formula & symmetry & experiment & functional & remark & result \\
\hline
triclinic BAs$_{3}$N & P1 & - & r2SCAN meta-GGA & - & mass per unit volume 3.58 g/cc; cohesion energy 4.44 eV atom⁻¹ \\
orthorhombic ZnZr$_{2}$O & Cmcm & - & r2SCAN meta-GGA & - & mass per unit volume 7.109 g/cc; average nearest-neighbor distance 2.323 Å; lattice parameter a 3.240 Å; b-axis lattice constant 17.50 Å; lattice constant c 4.347 Å; d$_{avg}$ (Zr site to first-shell neighbours) 2.293 Å \\
Sc5HfMn4 & P4/mmm & - & r2SCAN meta-GGA & - & mass per unit volume 5.098 g/cc; average nearest-neighbor distance 2.952 Å; lattice parameter a 3.372 Å; lattice constant c 17.85 Å; mean bond length between the Mn site and its 8 nearest neighbours 2.932 Å \\
amorphous Zn65In30Ga5 oxide & - & - & r2SCAN+rVV10 & a learned potential made the glass & dens. 6.04 g/cc \\
tetragonal SnCu$_{3}$ & I4/mmm & SnCu3 (phase not stated): density 8.9 g/cm³ (298 K) & r2SCAN meta-GGA & - & mass per unit volume 9.175 g/cc; average nearest-neighbor distance 2.698 Å; lattice parameter a 3.847 Å; lattice constant c 7.568 Å; mean bond length between the Sn site and its 8 nearest neighbours 2.698 Å \\
Nd3B2N4 & Immm & density 7.13 g/cm³ (orthorhombic, calculated from X-ray cell) & DFT (PBEsol) & - & mass per unit volume 7.18 g/cc; ΔE vs. competing phases -13 meV per atom; D(E$_{F}$) 0.13 per eV per atom \\